According to r2SCAN+rVV10, Fr₃Rb₂AuSb₂ (R3̄m) has a mean Bader basin volume V_Bader of Fr of 44.2 Å^3, a mean Bader basin volume V_Bader of Rb of 30.9 Å^3, a mean Bader basin volume V_Bader of Au of 34.9 Å^3 and a mean Bader basin volume V_Bader of Sb of 57.7 Å^3.
According to r2SCAN, fersmite (calcium metaniobate) has a mean Bader basin volume V_Bader of Ca of 11.5 Å^3, a mean Bader basin volume V_Bader of Nb of 9.4 Å^3 and a mean Bader basin volume V_Bader of O of 13.8 Å^3.
At the r2SCAN+rVV10 level, TlCdZnCl₅ (C2/c) shows a mean Bader basin volume V_Bader of Tl of 31.2 Å^3, a mean Bader basin volume V_Bader of Cd of 16.1 Å^3, a mean Bader basin volume V_Bader of Zn of 12.6 Å^3 and a mean Bader basin volume V_Bader of Cl of 30.8 Å^3.
At the r2SCAN level, ScMn₆Ge₆ (P6/mmm) shows a mean Bader basin volume V_Bader of Sc of 10.9 Å^3, a mean Bader basin volume V_Bader of Mn of 11.6 Å^3 and a mean Bader basin volume V_Bader of Ge of 17.3 Å^3.
At the r2SCAN+U level, Na₃Cr₂MoO₆ (C2/m) shows a mean Bader basin volume V_Bader of Na of 7.5 Å^3, a mean Bader basin volume V_Bader of Cr of 7.9 Å^3, a mean Bader basin volume V_Bader of Mo of 12.5 Å^3 and a mean Bader basin volume V_Bader of O of 12.9 Å^3.
At the r2SCAN level, Ag6Al (C2/m) shows a mean Bader basin volume V_Bader of Ag of 17.8 Å^3 and a mean Bader basin volume V_Bader of Al of 11.9 Å^3.
At the r2SCAN+rVV10 level, HgPdSe₂ (C2/m) shows a mean Bader basin volume V_Bader of Hg of 24.9 Å^3, a mean Bader basin volume V_Bader of Pd of 19.1 Å^3 and a mean Bader basin volume V_Bader of Se of 24.4 Å^3.
According to r2SCAN+rVV10, Tl₃PaPu₂S₆ (C2/m) has a mean Bader basin volume V_Bader of Tl of 30.4 Å^3, a mean Bader basin volume V_Bader of Pa of 20.3 Å^3, a mean Bader basin volume V_Bader of Pu of 21.3 Å^3 and a mean Bader basin volume V_Bader of S of 28.2 Å^3.
According to r2SCAN, Ag₉ZnAl₂ (P4/mmm) has a mean Bader basin volume V_Bader of Ag of 17.9 Å^3, a mean Bader basin volume V_Bader of Zn of 13.9 Å^3 and a mean Bader basin volume V_Bader of Al of 11.9 Å^3.
At the r2SCAN level, Ba₄(HF₂)(PF₆)₃F₄ (P1̄) shows a mean Bader basin volume V_Bader of Ba of 24.4 Å^3, a mean Bader basin volume V_Bader of P of 2.1 Å^3, a mean Bader basin volume V_Bader of H of 0.9 Å^3 and a mean Bader basin volume V_Bader of F of 14.1 Å^3.
According to r2SCAN, Na₁₀CaSn₁₂ (I4̄3m) has a mean Bader basin volume V_Bader of Na of 11.7 Å^3, a mean Bader basin volume V_Bader of Ca of 15.3 Å^3 and a mean Bader basin volume V_Bader of Sn of 47.7 Å^3.
According to r2SCAN+rVV10, Rb₃Sc₂US₆ (C2/m) has a mean Bader basin volume V_Bader of Rb of 26.5 Å^3, a mean Bader basin volume V_Bader of Sc of 10.6 Å^3, a mean Bader basin volume V_Bader of U of 20.9 Å^3 and a mean Bader basin volume V_Bader of S of 30.8 Å^3.
According to r2SCAN, Li₂CaPuS₄ (I4̄m2) has a mean Bader basin volume V_Bader of Li of 4.1 Å^3, a mean Bader basin volume V_Bader of Ca of 12.6 Å^3, a mean Bader basin volume V_Bader of Pu of 18.7 Å^3 and a mean Bader basin volume V_Bader of S of 32.0 Å^3.
At the r2SCAN level, ZrCu₂P₂ (P3̄m1) shows a mean Bader basin volume V_Bader of Zr of 13.3 Å^3, a mean Bader basin volume V_Bader of Cu of 12.2 Å^3 and a mean Bader basin volume V_Bader of P of 19.6 Å^3.
According to r2SCAN, PdAg₃ (Pm3̄m) has a mean Bader basin volume V_Bader of Pd of 17.3 Å^3 and a mean Bader basin volume V_Bader of Ag of 16.4 Å^3.
According to r2SCAN, Y₆BiSe₃S₂ (C2/m) has a mean Bader basin volume V_Bader of Y of 16.3 Å^3, a mean Bader basin volume V_Bader of Bi of 39.1 Å^3, a mean Bader basin volume V_Bader of Se of 32.6 Å^3 and a mean Bader basin volume V_Bader of S of 28.5 Å^3.